Simulation summary

Q: What does linear response in PBEsol give for Cu1 Sb1 Zn1 (#216)?
A: The λep is 0.43.

Q: What does DFT-r2SCAN give for MAX-phase Ti2GaC?
A: The ρ is 5.38 g/cc, the E_compound − E_competing phases is -25 meV per atom and the density of states at the Fermi energy is 0.33 per eV per atom.

Task: estimate the mBJ result for Lu1 O3 Y1 (#164) (4:4 superlattice).
Answer: direction-averaged hole mass mh (harmonic mean) 1.450 m0

Q: What does DFT-r2SCAN give for Al6 Li3 O8 (#164)?
A: The ΔHf is -2.69 eV atom⁻¹.

Q: What does DFT-HSE06 give for Ra3 S5 Ti1 (#140)?
A: The calculated smallest direct band-gap energy Eg,dir is 2.44 eV.

Q: What does DFT-PBE give for Cu1 Li1 Mn3 S4 (#50)?
A: The calculated energy band gap is 1.00 eV.

Q: What does DFT-r2SCAN give for Au4 Ca1 Na1 (#216)?
A: The ΔHf is -0.55 eV atom⁻¹.

Q: What does DFT-r2SCAN give for CrB-type ScSi (Cmcm)?
A: The electrical resistivity due to phonon scattering at 300 K in the direction of highest conductivity, calculated with r²SCAN is 8.78 μΩ-cm and the phonon-limited resistivity–density product at 300 K is 60.0 μΩ cm g/cm³.

Q: What does DFT-r2SCAN give for As1 S1 Tb1 (#62)?
A: The weighted surface energy of the Wulff shape is 0.73 J m-2, the area fraction of the dominant facet family in the Wulff shape is 51 %, the flatness of the Wulff polyhedron is 1.21, the elongation of the equilibrium morphology is 1.09, the Wulff crystal sphericity is 0.90 and the E_form (5 nm NP) is -1.691 eV atom⁻¹.

Q: What does DFT-r2SCAN give for Ir3 La1 (#166)?
A: The ρ is 16.02 g/cc, the E_compound − E_competing phases is 4 meV per atom, the cohesive energy per atom is 6.91 eV atom⁻¹ and the density of states at the Fermi energy is 0.81 per eV per atom.

Task: estimate the r²SCAN+rVV10 result for Ba3BiBO3 (P63/mmc).
Answer: ΔHf -2.53 eV atom⁻¹

Task: estimate the DFT-PBEsol result for MoTiGe2Si2 (F222).
Answer: density of states N(E) averaged over approximately EF ± 0.2 eV 0.476 states/eV per atom, direction-averaged Drude plasma frequency 3.519 eV and orientationally averaged ρλ figure of merit 16.44 10⁻¹⁶ Ω m²

Task: estimate the DFT-r2SCAN result for F6 Mn2 Na1 (#31).
Answer: ρ 3.50 g/cc, E_compound − E_competing phases 15 meV per atom, cohesive energy per atom 4.34 eV atom⁻¹ and density of states at the Fermi energy 0.16 per eV per atom

Task: estimate the G0W0@HSE06 result for In1 Li1 Pt1 Ti1 (#216) (start: HSE06).
Answer: minimum direct energy gap Eg from HSE06-based G₀W₀ 1.61 eV and G0W0 offset of the lowest direct gap above the band gap (HSE06 starting point) 0.40 eV

Task: estimate the isotropic Eliashberg theory in PBEsol result for C6 P1 Sr2 (#164).
Answer: superconducting transition temperature from isotropic Eliashberg theory 0.0 K

Task: estimate the PET-OMAD-S (machine-learned potential) result for Pb2MoWO8 (I-4).
Answer: atomic volume 14.8 Å³ per atom

Q: What does PBEsol on HSE06 bands with spin–orbit coupling give for Al1 Ca1 H1 Si1 (#156) (ε_biax = -1% in the (0001) plane) (remark: doubtful)?
A: The isotropic average of the electron mobility at T = 300 K is 140.8 cm²/Vs, the mean mobility of electrons parallel to the strained plane at T = 300 K is 193.7 cm²/Vs and the 300 K electron mobility, perpendicular to the plane of strain is 35.03 cm²/Vs.

Q: What does SevenNet-l3i5 (machine-learned potential) give for the neutral point defect As_In in cubic indium arsenide (#216) (As-rich limit, 32-atom supercell)?
A: The formation energy is 0.73 eV.

Task: estimate the r²SCAN+rVV10 result for K2ZnPb (Cmcm).
Answer: atomic volume 35.4 Å³ per atom

Task: estimate the vdW-DF-C09 result for Al2 N1 P1 (#160) (ε_biax = -2.4% in the (0001) plane).
Answer: strain energy per atom 11.58 meV per atom and average in-plane stress (tensile positive) -5.415 GPa

Q: What does GLLB-SC give for Hf1 Pt1 Si1 (#216) (under biaxial strain of +2.4% in the (001) plane, other dimensions fixed)?
A: The direction-averaged hole mass mh (harmonic mean) is 0.385 m0.

Task: estimate the DFT-r2SCAN result for Mn3PtH (P-4m2).
Answer: ρ 10.01 g/cc, E_compound − E_competing phases 5 meV per atom, cohesive energy per atom 3.91 eV atom⁻¹ and density of states at the Fermi energy 0.48 per eV per atom

Q: What does DFT-r2SCAN give for Ba5 Cu42 P10 (#123)?
A: The magnetization M is 0.00 μB/atom.

Task: estimate the DFT-r2SCAN result for Fe1 Mn1 Rh2 Te2 (#115).
Answer: ρ 8.23 g/cc, cohesive energy per atom 4.20 eV atom⁻¹ and density of states at the Fermi energy 0.208 per eV per atom